{"formula": "orthorhombic ZrSnTe4", "sg": "Cmc2_1, orthorhombic", "xc": "r2SCAN+rVV10 and r2SCAN", "mean longitudinal optical phonon energy [meV]": 15}